Calculated properties

With r2SCAN, we obtain for the Ag-Zn-Sn compound Ag₂Zn₂Sn (P4/mbm) a bulk modulus of 81 GPa.
With r²SCAN+rVV10, we obtain for SrCsAsSe₄(101) surface (P2₁2₁2₁) a surface energy of 0.3 J/m2.
Calculations on the iridium germanide Ir₃Ge₄ (C2/m) with r2SCAN yield a resistivity times mean free path along worst axis of 28.9 ×10⁻¹⁶ Ω m².
Calculations on the calcium lead manganese bromide CaPbMnBr₆ (P-31c) with r²SCAN+U+rVV10 yield a mean Bader charge (Ca) of 1.56 e, a mean Bader charge (Pb) of 1.25 e, a mean Bader charge (Mn) of 1.37 e and a mean Bader charge (Br) of -0.70 e.